Simulation summary

Q: What does GGA-PBEsol give for In2B5P3As4 in R3m?
A: The cell volume (hexagonal axes) is 668.2 Å³ and the number of formula units Z is 3.

Q: What does r²SCAN+rVV10 give for the cesium protactinium oxide CsPaO3 in Pm-3m?
A: The cell volume is 86.10 Å³, the number of formula units Z is 1 and the volume per atom is 17.22 Å³.

Q: What does BEEF-vdW give for intermetallic NbVAl in Imma?
A: The cell volume is 188.6 Å³ and the number of atoms in the cell is 12.

Q: What does GGA-PBEsol give for PbAlS2F in P4/mmm?
A: The cell volume is 85.95 Å³ and the number of formula units Z is 1.